Compound & Symmetry & Method & Result & measured \\
\hline
sodium thallium indium chloride NaTl$_{2}$InCl$_{4}$ & P2/m, No. 10 & r2SCAN+rVV10 & calculated smallest direct gap 1.59 eV; calculated band-gap energy (incl. SOC) 1.39 eV & - \\
C$_{9}$H$_{6}$O$_{8}$Pb$_{2}$ & P$\bar{1}$, No. 2 & HSE & calculated smallest direct gap 4.17 eV; calculated band-gap energy (incl. SOC) 4.11 eV; calculated direct gap E$_{g}$,dir with spin-orbit coupling included 4.14 eV & - \\
Y2SnS4 & R-3m & r²SCAN & calculated smallest direct gap 1.73 eV & - \\
C$_{10}$H$_{16}$ClNO & P2$_{1}$, No. 4 & HSE & calculated smallest direct gap 5.17 eV; calculated band-gap energy (incl. SOC) 5.17 eV & - \\
SrCa3N2Br2 & Pm & HSE & calculated smallest direct gap 3.32 eV; calculated band-gap energy (incl. SOC) 3.32 eV & - \\
zinc tantalum molybdenum oxide Zn$_{2}$TaMoO$_{6}$ & P2$_{1}$/m, No. 11 & HSE & calculated smallest direct gap 2.56 eV & - \\
cesium yttrium indium iodide Cs$_{2}$YInI$_{6}$ & Fm$\bar{3}$m, No. 225 & HSE & calculated smallest direct gap 2.94 eV; calculated band-gap energy (incl. SOC) 2.86 eV; calculated direct gap E$_{g}$,dir with spin-orbit coupling included 2.86 eV & - \\
Sr2PaScSb4 & P2/m & HSE & calculated smallest direct gap 0.45 eV; calculated band-gap energy (incl. SOC) 0.30 eV; calculated direct gap E$_{g}$,dir with spin-orbit coupling included 0.30 eV & - \\
barium cadmium rhenium oxide Ba$_{3}$CdRe$_{2}$O$_{9}$ & P$\bar{3}$m1, No. 164 & HSE & calculated smallest direct gap 1.27 eV & - \\
cobalt manganese oxide Co$_{3}$MnO$_{8}$ & R$\bar{3}$m, No. 166 & HSE & calculated smallest direct gap 2.43 eV & - \\
yttrium copper sulfide YCuS$_{2}$ & R$\bar{3}$m, No. 166 & HSE & calculated smallest direct gap 3.63 eV; calculated band-gap energy (incl. SOC) 2.90 eV & - \\
AlSbO$_{4}$ & P2$_{1}$2$_{1}$2, No. 18 & HSE & calculated smallest direct gap 4.03 eV & - \\
LaSnSbO6 & P312 & HSE & calculated smallest direct gap 5.18 eV; calculated band-gap energy (incl. SOC) 5.03 eV & - \\
CeRu4P12 & Im-3 & HSEsol & calculated smallest direct gap 0.42 eV & optical gap = 0.2 eV (filled skutterudite, optical) \\
Ni2SnS3 & P-3m1 & HSE & calculated smallest direct gap 0.62 eV & - \\
Pd3Sc2S6 & C2/m & HSE & calculated smallest direct gap 1.00 eV & - \\